Computed values

At the r²SCAN+rVV10 level, Co2Ta4Se13 in C2/m shows a Co-3d N(EF) per eV per Co atom of 0.038, a Ta-5d N(EF) per eV per Ta atom of 0.16 and a Se-4p N(EF) per eV per Se atom of 0.063. According to DFT (r2SCAN), monoclinic Sr₂Pd₂Ga₃ in C2/m has a Sr-4d N(EF) per eV per Sr atom of 0.36, a Pd-4d N(EF) per eV per Pd atom of 0.18, a Ga-4s N(EF) per eV per Ga atom of 0.037 and a Ga-4p N(EF) per eV per Ga atom of 0.44. At the DFT (r2SCAN) level, ZnAl6 in Cmcm shows a Zn-3d N(EF) per eV per Zn atom of 0.018 and an Al-3p N(EF) per eV per Al atom of 0.24. At the DFT (r2SCAN) level, Zr3Zn2Al4 in C2/m shows a Zr-4d N(EF) per eV per Zr atom of 0.63, a Zn-3d N(EF) per eV per Zn atom of 0.013 and an Al-3p N(EF) per eV per Al atom of 0.10.